First-principles data

When the (11-20) face of YNi$_2$Ga (No. 166) (12.3-Å-thick slab) is calculated with PBEsol+DMFT, the electronic specific heat coefficient C$_{el}$/T is 7.472 mJ/(mol K²).

We ran PBEsol+DMFT on cubic TiAl$_3$ and found that its electronic specific heat coefficient C$_{el}$/T is 6.072 mJ/(mol K²).

We ran PBEsol+DMFT on TaMoAuAl5 (Pmm2) and found that its electronic specific heat coefficient C$_{el}$/T is 5.496 mJ/(mol K²).

We ran PBEsol+DMFT on ZrTaNi$_2$Si$_4$ (No. 99) and found that its electronic specific heat coefficient C$_{el}$/T is 17.968 mJ/(mol K²).

When ordered ZrTiGe$_{0.5}$Si$_{0.5}$ (No. 99) is calculated with PBEsol+DMFT, the electronic specific heat coefficient C$_{el}$/T is 8.022 mJ/(mol K²).

We ran PBEsol+DMFT on ordered Ba$_{0.5}$Ca$_{0.5}$RuO$_3$ (No. 31) and found that its electronic specific heat coefficient C$_{el}$/T is 34.445 mJ/(mol K²).

We ran PBEsol+DMFT on KCu$_4$P$_3$ (No. 166) and found that its electronic specific heat coefficient C$_{el}$/T is 8.320 mJ/(mol K²).

We ran PBEsol+DMFT on CrCo$_3$ (No. 221) and found that its electronic specific heat coefficient C$_{el}$/T is 19.768 mJ/(mol K²).

When Sc$_4$Ir$_2$Rh (No. 166) is calculated with PBEsol+DMFT, the electronic specific heat coefficient C$_{el}$/T is 10.227 mJ/(mol K²).

When WPdPt (No. 63) ((100)-plane biaxial strain: +3.6%) is calculated with PBEsol+DMFT, the electronic specific heat coefficient C$_{el}$/T is 4.821 mJ/(mol K²).

When Hf$_2$Mn$_3$Ga (No. 194) is calculated with PBEsol+DMFT, the electronic specific heat coefficient C$_{el}$/T is 18.558 mJ/(mol K²).

We ran PBEsol+DMFT on CoAl$_4$ (No. 139) and found that its electronic specific heat coefficient C$_{el}$/T is 5.980 mJ/(mol K²).